{"formula": "Li₂MnF₄", "sg": "#65", "xc": "GGA-PBE", "conventional cell volume (14 atoms) [Å³]": 163.4, "volume per atom [Å³]": 11.67}
{"formula": "InBiTe₂", "sg": "#15", "xc": "MACE-MPA-0 (machine-learned potential)", "conventional cell volume (16 atoms) [Å³]": 562.9, "volume per atom [Å³]": 35.18}
{"formula": "cubic Mg₂Si", "xc": "LDA", "conventional cell volume [Å³]": 249.6, "number of formula units Z": 4, "volume per atom [Å³]": 20.80}
{"formula": "K₉SrMo₅TcO₂₄", "sg": "#1", "xc": "HSE", "conventional cell volume (40 atoms) [Å³]": 816.4}
{"formula": "HfTa3Ga2", "sg": "P-6m2", "xc": "r²SCAN", "conventional cell volume [Å³]": 103.4, "number of atoms in the cell": 6}
{"formula": "Au₇Zn", "sg": "#225", "xc": "MS0", "conventional cell volume (Z = 4) [Å³]": 526.4}
{"formula": "MoSeS", "sg": "#187", "xc": "r2SCAN+rVV10", "conventional cell volume [Å³]": 115.8, "number of formula units Z": 2}
{"formula": "AuLiCuPSe₄", "sg": "#82", "xc": "PET-MAD-S 1.6 (machine-learned potential)", "conventional cell volume (Z = 2) [Å³]": 355.5}
{"formula": "thortveitite (Sc₂Si₂O₇)", "sg": "#12", "xc": "PET-OMAD-S (machine-learned potential)", "conventional cell volume (22 atoms) [Å³]": 252.5}
{"formula": "CaLaBiFeO₆", "sg": "#7", "xc": "r2SCAN+U", "conventional cell volume [Å³]": 268.0, "number of atoms in the cell": 20}
{"formula": "Cs₂AgLaCl₆", "sg": "#225", "xc": "r2SCAN+rVV10", "conventional cell volume [Å³]": 1289, "number of atoms in the cell": 40}
{"formula": "CdPbSe₂", "sg": "#12", "xc": "GGA-PBEsol", "conventional cell volume (Z = 6) [Å³]": 606.5}
{"formula": "VWSi₂", "sg": "#67", "xc": "r²SCAN", "conventional cell volume (Z = 40) [Å³]": 2157, "volume per atom [Å³]": 13.48}
{"formula": "Cd₅STe₃Se", "sg": "#6", "xc": "Stillinger-Weber (force field)", "conventional cell volume (20 atoms) [Å³]": 614.3, "volume per atom [Å³]": 30.71}
{"formula": "MnSi₂", "sg": "#123", "xc": "GGA-PBEsol", "conventional cell volume [Å³]": 38.94, "number of atoms in the cell": 3, "volume per atom [Å³]": 12.98}
{"formula": "ZrSi₂N₄", "sg": "#14", "xc": "r²SCAN", "conventional cell volume [Å³]": 610.4, "number of atoms in the cell": 56, "volume per atom [Å³]": 10.90}
{"formula": "MnCr₄Ir₄", "sg": "#44", "xc": "GGA-PBEsol", "remark": "not the ground state", "conventional cell volume (Z = 2) [Å³]": 226.8, "volume per atom [Å³]": 12.60}
{"formula": "InP2O4Br", "sg": "P4/mmm", "xc": "r2SCAN+D4", "conventional cell volume (8 atoms) [Å³]": 103.3}
{"formula": "TaBiP₂O₁₀", "sg": "#6", "xc": "GGA-PBE", "conventional cell volume (Z = 1) [Å³]": 193.0}
{"formula": "Zn₂STe", "sg": "#156", "xc": "Stillinger-Weber (force field)", "conventional cell volume [Å³]": 97.11, "number of atoms in the cell": 4}
{"formula": "LiCaSb", "sg": "#129", "xc": "GGA-PBEsol", "conventional cell volume (Z = 2) [Å³]": 146.3}
{"formula": "EuLaZnIn", "sg": "Imm2", "xc": "HSE", "conventional cell volume [Å³]": 240.0, "number of atoms in the cell": 8}
{"formula": "V₄ZnGeC₂", "sg": "#187", "xc": "r2SCAN+rVV10", "conventional cell volume [Å³]": 93.75, "number of atoms in the cell": 8}
{"formula": "SrBiAs", "sg": "#63", "xc": "GGA-PBEsol", "conventional cell volume [Å³]": 354.0, "number of formula units Z": 4, "volume per atom [Å³]": 29.50}
{"formula": "KGaSe₂", "sg": "#122", "xc": "B1WC", "conventional cell volume [Å³]": 449.6, "number of atoms in the cell": 16}
{"formula": "Zr2WCrMo2", "sg": "C2/m", "xc": "r²SCAN", "conventional cell volume [Å³]": 210.3, "number of atoms in the cell": 12}
{"formula": "NaSb₂", "sg": "#12", "xc": "r2SCAN+rVV10", "conventional cell volume [Å³]": 366.1, "number of atoms in the cell": 12}
{"formula": "KMo₃Se₃", "sg": "#176", "xc": "r2SCAN+rVV10", "conventional cell volume (Z = 2) [Å³]": 316.4}
{"formula": "WRuRhPt", "sg": "#47", "xc": "r2SCAN-L", "conventional cell volume (Z = 1) [Å³]": 58.79, "volume per atom [Å³]": 14.70}
{"formula": "alpha-Li₄Zn(PO₄)₂", "xc": "r²SCAN", "conventional cell volume [Å³]": 646.2, "number of formula units Z": 4, "volume per atom [Å³]": 10.77}
{"formula": "MnPtO4", "sg": "Fdd2", "xc": "BEEF-vdW", "conventional cell volume [Å³]": 498.2, "number of formula units Z": 8, "volume per atom [Å³]": 10.38}
{"formula": "LiFeP", "sg": "#129", "xc": "r²SCAN", "conventional cell volume [Å³]": 84.06, "number of atoms in the cell": 6}